Calculated properties

Calculations on SrCrO3 [P4/mbm, #127] with r²SCAN yield a critical temperature for antiferromagnetic order of 218 K, a TMF of 352 K, a Weiss constant θ of -431 K, a magnon bandwidth of 106 meV, a spin-wave velocity vsw (maximum) of 56 km/s and a smallest spin wave velocity of 23 km/s. Experimentally, SrCrO3 (tetragonal perovskite, P4/mmm) has a Néel temperature of 40 K (approximate; minority tetragonal phase).